DFT results

Crystal & Symmetry & Case & Functional & Remark & Result & experiment \\
\hline
Sr3ZnCoO6 & C2/c & (001) surface, ending in O over Co, from the bulk band edges & hybrid DFT (HSE06) & - & surface electron affinity 4.17 eV & - \\
InGa4AlAs6 & Pmm2 & - & DFT-PBEsol & - & hole mass (harmonic mean over directions) 0.079 m_e; median energy of the optical transitions 3.743 eV & - \\
shandite-type Ni3Sn2S2 & - & - & DFT (r2SCAN) & - & nearest neighbours (Ni–S) 2.17 Å; nearest neighbours (Ni–Sn) 2.69 Å & - \\
CoCr(BO3)2 & R-3 & at 300 K & r2SCAN+U & - & lattice thermal conductivity (a) 49 W/(m K); lattice thermal conductivity (b) 49 W/(m K); lattice thermal conductivity (c) 42 W/(m K) & - \\
Y2RhIrGa4 & Amm2 & - & DFT (r2SCAN) & - & bulk modulus 107 GPa & - \\
CsK2BAs2 & C2/c & - & hybrid DFT (HSE06) & - & theoretical band gap 2.08 eV & - \\
C40 tantalum disilicide & - & - & DFT (r2SCAN) & - & resistivity at 300 K 29.9 μΩ cm & resistivity = 45.5 μΩ cm (298 K) \\
ZnGa4As4S & R3m & electrons & HSE06 + spin-orbit coupling & - & Seebeck coefficient at 600 K (doping 1e+18 per cm³) -294 μV/K; Seebeck coefficient at 600 K (doping 1e+19 per cm³) -148 μV/K; Seebeck coefficient at 600 K (doping 1e+20 per cm³) -109 μV/K & - \\
Sr2CoWO6 & P21/c & - & r2SCAN+U & - & elastic constant (C44) 78.6 GPa; elastic constant (C55) 78.9 GPa; elastic constant (C66) 49.0 GPa; elastic constant (C15) -2.0 GPa; elastic constant (C25) 0.6 GPa; elastic constant (C35) 0.3 GPa & - \\
RuRh2Pt & I-4m2 & - & WC & - & density of states within about 0.2 eV of the Fermi level 1.199 states/eV per atom; mean Fermi velocity 4.430 10⁵ m/s & - \\
β-TiFeH & Pmma & - & DFT (r2SCAN) & - & states at the Fermi level 0.39 per eV per atom & - \\
LiI & P63mc & - & r2SCAN shifted to the HSE06 gap + spin-orbit coupling & - & onset of direct absorption at 1 per μm 5.18 eV; theoretical onset above band gap 0.03 eV; onset of direct absorption at 10 per μm 6.11 eV; direct absorption at 589 nm 0.00 per μm; efficiency of an ideal solar cell 0.5 μm thick by direct absorption 0.0 % & - \\
Dy3CuSiSe7 & P63 & - & DFT (r2SCAN) & - & electron mass (in the ab plane) 0.72 m_e; electron mass (along c) 0.78 m_e & - \\
a-Ti0.57Si0.29Ta0.14O2.07 & - & - & r2SCAN+rVV10 & a learned potential made the glass; this method failed its lab check; its conductivities tend to be low & Allen-Feldman thermal conductivity at 300 K 0.895 W/(m K); thermal diffusivity at 300 K 0.407 mm²/s & - \\
In8GaSi & P1 & - & PET-OMAD-S (machine-learned potential) & - & volume 24.2 Å³ per atom & - \\
Hf2CuAl & P4/mmm & - & DFT (r2SCAN) & - & quadrupole coupling size (Cu) 4.98 MHz; highest NQR line (Cu) 2.49 MHz; field gradient Vzz (Al) -2.24 ×10²¹ V/m²; field gradient's asymmetry (Al) 0.00; quadrupole coupling size (Al) 7.93 MHz; highest NQR line (Al) 2.38 MHz & - \\
RhIrGaAl & F-43m & - & DFT (r2SCAN) & - & elastic constant (C11) 309 GPa; elastic constant (C12) 195 GPa; elastic constant (C44) 113 GPa & - \\
CuZn2AlS4 & I-42m & - & r2SCANh, of the electrons alone, at long wavelengths & - & birefringence 0.011; refractive index 2.319 & - \\
monazite-type calcium sulfate & - & at 600 K & DFT (r2SCAN) & - & median free path (heat carriers) 2.2 nm; median speed (heat carriers) 2.9 km/s; median lifetime (heat carriers) 0.85 ps & - \\
Ba3FeN3(0001) surface & P63/m & Ba3FeN3-terminated, with Ba3FeN3 beneath & DFT (r2SCAN) & - & surface energy 0.56 J/m² & - \\
Pb2BiAuTe2S3 & Pmmn & - & hybrid DFT (HSE06) & - & theoretical band gap with spin-orbit coupling 0.00 eV & - \\
Mn3AsN & I4/mcm & - & DFT (r2SCAN) & - & energy of formation -0.48 eV per atom & - \\
C28H29ClCuN3O4 & P1 & - & r2SCAN+rVV10 & - & electron mass (at 2° from [1−10]) 2.2 m_e; electron mass (at 11° from [110]) 24 m_e & - \\
α-W(100)/KGa3(112) & - & - & r2SCAN+rVV10 with HSE06 band edges & this method failed a lab check: a barrier's change between two metals on one substrate & electron barrier 0.49 eV; hole barrier 0.03 eV & - \\